Simulation summary

When CoNa3P2O8 (space group C2/c) is calculated with r2SCAN (remark: another spin order may be lower), the magnetic moment is 4.00 μB/formula unit.
We ran r2SCAN on MnCuNaTe2 (space group P3m1) and found that its magnetic moment is 0.00 μB/formula unit.
When Zr4TiCrN6 (space group C2/m) is calculated with WC (remark: another spin order may be lower), the magnetic moment is 1.6 μB/formula unit.
We ran HISS on AlNi4Fe3 (space group I4/mmm) and found that its magnetic moment is 11.10 μB/formula unit.
When CoNi (space group C2/m) is calculated with r2SCAN, the magnetic moment is 2.59 μB/formula unit.
When Na2Sr3NpO6 (space group C2/m) is calculated with r2SCAN, the magnetic moment is 0.00 μB/formula unit.
When MgTb6O6Cl8 (space group P-3m1) is calculated with r2SCAN+rVV10 (remark: 4f moments left out), the magnetic moment is 0.00 μB/formula unit.
We ran r2SCAN on LiTaO3 (space group C2/m) and found that its magnetic moment is 0.00 μB/formula unit.
When NiMn3 (space group P6_3/mmc) is calculated with r2SCAN, the magnetic moment is 3.55 μB/formula unit.
We ran r2SCAN on Ru4Ba3O12 (space group Im-3m) and found that its magnetic moment is 0.00 μB/formula unit.
When VLaNaO4 (space group P4/nmm) is calculated with r2SCANh, the magnetic moment is 0.00 μB/formula unit.
We ran r2SCAN+U on FeSrLiF6 (space group P2_1/c) (remark: the magnetic order is undecided) and found that its magnetic moment is 0.00 μB/formula unit.
We ran HSE06 on Al2AgNaF8 (space group P2_1/c) and found that its magnetic moment is 0.00 μB/formula unit.
When alpha-iron(II) orthosilicate is calculated with r2SCANh, the magnetic moment is 0.00 μB/formula unit.
We ran r2SCAN on Cr3FeS6 (space group R3) and found that its magnetic moment is 4.0 μB/formula unit.
We ran r2SCAN+rVV10 on PdGeSe (space group P2_13) and found that its magnetic moment is 0.00 μB/formula unit.